DFT results

Formula; Space group; Theory; Remark; Result
ScAuCd; P4/mmm, #123; DFT (r2SCAN); -; "cell volume 117.7 Å³; number of formula units Z 2"
Al2CS; R3m, #160; DFT (PBEsol); -; "unit-cell volume (hexagonal axes) 189.5 Å³; number of atoms in the cell 12"
MgLuIn3Zn3; P-4m2, #115; PET-OMat-S (machine-learned potential); -; cell volume (8 atoms) 166.3 Å³
AlIn3Se4; P1; rVV10; -; "conventional cell volume 219.4 Å³; number of formula units Z 1"
RuCoAl2; P4/mmm, #123; DFT (LDA); -; "unit cell volume 48.09 Å³; number of formula units Z 1"
LiRh6GaH; F-43m, #216; DFT (r2SCAN); -; "unit cell volume 443.9 Å³; number of formula units Z 4; volume per atom 12.33 Å³"
Zr2In2N; R-3m, #166; DFT (PBEsol); -; cell volume (hexagonal axes, Z = 3) 282.1 Å³
ReMoO6; P4/mmm, #123; DFT (r2SCAN); -; "unit cell volume 106.9 Å³; number of formula units Z 1"
hexagonal mercuric oxide; -; HSE06+D3(BJ); -; unit cell volume (6 atoms) 97.90 Å³
Li2Ti3TaO8; P4332, #212; DFT (PBEsol); -; volume of the conventional unit cell (Z = 4) 600.8 Å³
CuP2SbSe6; C2, #5; MACE-MPA-0+D3(BJ) (machine-learned potential); -; cell volume V (Z = 2) 488.6 Å³
InSe (indium monoselenide); P63/mmc, #194; vdW-DF-cx; -; volume of the conventional unit cell (4 atoms) 103.2 Å³
BiTiO3; Pm-3m; revTPSS; -; "cell volume V 61.34 Å³; number of atoms in the cell 5"
chromium gallium carbide MAX phase; -; DFT (LDA); -; "unit cell volume (Z = 2) 83.68 Å³; volume per atom 10.46 Å³"
Mo6Se7; R3, #146; DFT (r2SCAN); -; "cell volume (hexagonal axes) 895.8 Å³; number of atoms in the cell 39"
ZrNbN2; R-3m; PW91; -; unit cell volume (hexagonal axes, Z = 3) 138.0 Å³
rhombohedral LaAlO3; R-3c; DFT (r2SCAN); -; "volume of the unit cell (hexagonal axes) 326.4 Å³; number of formula units Z 6"
CdSe (cadmium selenide); P63/mmc, #194; PET-OMAD-S (machine-learned potential); -; "volume of the unit cell (Z = 2) 90.62 Å³; volume per atom 22.65 Å³"
CdInAsS; R3m; DFT (r2SCAN); -; "unit cell volume (hexagonal axes) 324.7 Å³; number of atoms in the cell 12; volume per atom 27.06 Å³"
cubic mercuric fluoride; -; AM05; -; "unit cell volume 172.2 Å³; number of formula units Z 4"
ordered Zr1.5Hf1.5N4; R-3m, #166; DFT (PBEsol); -; "unit cell volume (hexagonal axes) 554.1 Å³; number of atoms in the cell 42; volume per atom 13.19 Å³"
Ca4YAs3; I4/mcm, #140; DFT (PBE); -; conventional cell volume (32 atoms) 849.6 Å³
ordered Hf0.5Zr0.5C; P3m1, #156; DFT (r2SCAN); -; volume of the unit cell (16 atoms) 204.1 Å³
Cl (chlorine); Cmce, #64; DFT (LDA); doubtful: it relaxed to a cell whose proportions differ from the given one's by over 8%; "unit cell volume 174.6 Å³; number of atoms in the cell 8"
ordered CsCaAs0.5Sb0.5; P4mm, #99; DFT (r2SCAN); -; "unit cell volume (6 atoms) 243.1 Å³; volume per atom 40.52 Å³"
Ba2CaO3; C2/c; DFT (PBEsol); -; "unit cell volume 952.3 Å³; number of atoms in the cell 48; volume per atom 19.84 Å³"
YScAu2Ga2; P-3m1; DFT (r2SCAN); -; "unit cell volume 117.3 Å³; number of atoms in the cell 6"
Fe4Co; I4/m, #87; DFT (PBEsol); -; "conventional cell volume 110.0 Å³; number of atoms in the cell 10"
ordered Hf0.5Ti0.5O2; P-3m1, #164; PBE+D3(BJ); -; conventional cell volume (6 atoms) 77.46 Å³
AlB2-type CaSi2; P6/mmm; DFT (PBEsol); -; "volume of the unit cell 59.39 Å³; number of atoms in the cell 3"
V2Sn; I4/mmm, #139; rev-vdW-DF2; -; cell volume V (Z = 2) 94.32 Å³
B1 cadmium telluride; -; DFT (PBE); -; unit cell volume (Z = 4) 230.0 Å³